Computed values

r2SCAN predicts that Hf2ZrN (Immm) has a conventional cell volume of 141.4 Å³ and a number of formula units Z of 2.

r2SCAN predicts that TaLi2NaO4 (Pmn21) has a conventional cell volume (16 atoms) of 199.2 Å³.

LDA gives TaHf3O (Pm-3m) a conventional cell volume (5 atoms) of 82.07 Å³ and a volume per atom of 16.41 Å³.

PBEsol predicts that wurtzite BeTe (P63mc) has a conventional cell volume of 88.22 Å³, a number of formula units Z of 2 and a volume per atom of 22.05 Å³.